1. CaLaAuTe3 in P21/m: r²SCAN+rVV10 electron DOS effective mass 0.47 mₑ, effective conduction band density of states (300 K) 8.1e+18 cm^-3, ΔE to next CB 0.25 eV, hole effective mass m_h* 0.51 mₑ, hole DOS mass m_dh 1.1 mₑ, effective DOS N_v (T = 300 K) 3.1e+19 cm^-3
2. HfSc2Se4 in C2/m, No. 12: HSE06 calculated E_gap with SO coupling 0.00 eV
3. TaCr3Cu2S8 in R-3m, No. 166, (10-11) surface, outermost layer Cu, subsurface 4 S: r²SCAN work function 6.04 eV
4. Pt3ScGe in P4mm, No. 99, fixed YPt3Ge cell: PBEsol K_0 127 GPa
5. thulium tritelluride in Cmcm, No. 63: r²SCAN+rVV10 (remark: 4f levels left out) exfoliation energy 23.9 meV/Å², energy per atom required to isolate a layer from the bulk 55 meV atom⁻¹, density of states D(E_F) of the free-standing layer 0.19 per eV per atom, Φ_monolayer 4.91 eV, single-layer thickness (outermost atoms, center to center) 8.97 Å
6. Pd5Hf3 in P4/mmm, No. 123: r²SCAN single-crystal elastic constant C33 275.1 GPa, single-crystal elastic constant C44 56.32 GPa, Poisson's ratio (Hill) 0.350, longitudinal sound speed in the polycrystalline material 4.402 km s⁻¹, polycrystalline transverse sound velocity 2.112 km s⁻¹, θ_D^el 274.4 K
7. Ca8Zn4Ge5Si3O28 in P1: HSE06 calculated lowest direct bandgap 5.39 eV, calculated E_gap with SO coupling 5.32 eV
8. film of orthorhombic AuSn4 (010) on tetragonal YSi2 (001): r²SCAN+rVV10 ideal work of separation 1.29 J/m^2, minimum interfacial distance 2.45 Å, work function of AuSn4 minus that of YSi2 -0.442 eV